| Formula | Space group | Theory | Remark | Result |
|---|---|---|---|---|
| TiGe | F-43m, no. 216 | DFT-r2SCAN | - | volume of the conventional unit cell 196.6 Å³; number of atoms in the cell 8 |
| zinc metasilicate | C2/m, no. 12 | DFT (LDA) | - | cell volume (Z = 4) 183.5 Å³ |
| KMgMoCl6 | P-31c, no. 163 | r2SCAN+U+rVV10 | - | unit cell volume 485.6 Å³; number of formula units Z 2 |
| MnCo2Si2 | P-3m1 | DFT-r2SCAN | - | unit cell volume 60.75 Å³; number of formula units Z 1 |
| AlB3N2P2 | P3m1 | rev-vdW-DF2 | - | conventional cell volume (Z = 1) 92.80 Å³ |
| ZnSc2O4 | Fd-3m, no. 227 | DFT-r2SCAN | - | unit cell volume (56 atoms) 664.7 Å³; volume per atom 11.87 Å³ |
| Zr2Nb | I4/mmm, no. 139 | HSE03+SOC | - | conventional cell volume (Z = 2) 127.5 Å³ |
| Ca2MgNiGa6 | P-3m1, no. 164 | DFT-r2SCAN | - | unit cell volume (Z = 1) 196.7 Å³; volume per atom 19.67 Å³ |
| In2Ga3As4Bi | I-4m2, no. 119 | PET-MAD-S 1.6 (machine-learned potential) | - | unit cell volume (20 atoms) 533.4 Å³; volume per atom 26.67 Å³ |
| Zn4S3Se | R3m | Stillinger-Weber (force field) | - | volume of the conventional unit cell (hexagonal axes, 24 atoms) 494.5 Å³ |
| Rb2Zn2O3 | P21/m | DFT-HSE06 | - | conventional cell volume 241.2 Å³; number of atoms in the cell 14 |
| scandium(III) chloride | R-3, no. 148 | rVV10 | - | unit cell volume (hexagonal axes) 616.2 Å³; number of formula units Z 6 |
| CeCdTl | P6_3/mmc, no. 194 | DFT-r2SCAN | - | cell volume 163.8 Å³; number of atoms in the cell 6 |
| ScCr6GaGe5 | Pm, no. 6 | DFT-r2SCAN | - | cell volume 198.8 Å³; number of formula units Z 1 |
| AlB3P2Bi2 | Cmm2, no. 35 | LAK | - | volume of the conventional unit cell 300.2 Å³; number of formula units Z 2; volume per atom 18.76 Å³ |
| TiMo2W3PtAl | P1, no. 1 | DFT-r2SCAN | - | volume of the unit cell (8 atoms) 123.9 Å³ |
| TlTeS | P21/c | PET-OMAD-S (machine-learned potential) | - | unit cell volume 332.8 Å³; number of formula units Z 4 |
| hafnium diselenide | R-3m, no. 166 | r2SCAN+D3(BJ) | doubtful | unit cell volume (hexagonal axes) 231.3 Å³; number of formula units Z 3 |
| Ta3AlC2 MAX phase | - | PET-OMat-S (machine-learned potential) | - | cell volume 161.2 Å³; number of formula units Z 2 |
| MgLaPd2Al | I-4m2, no. 119 | HSEsol | - | unit-cell volume (Z = 2) 201.1 Å³; volume per atom 20.11 Å³ |
| MnFe5Co6 | Cmmm, no. 65 | DFT-PBEsol | doubtful | unit cell volume 252.7 Å³; number of atoms in the cell 24 |
| TlBiS2 | R-3m | DFT-r2SCAN | - | conventional cell volume (hexagonal axes, Z = 3) 326.9 Å³ |
| tetragonal cesium strontium chloride | - | DFT-r2SCAN | - | unit cell volume (Z = 2) 355.4 Å³ |
| KTlO2 | R-3m, no. 166 | PET-OMat-S (machine-learned potential) | - | volume of the conventional unit cell (hexagonal axes) 197.4 Å³; number of formula units Z 3 |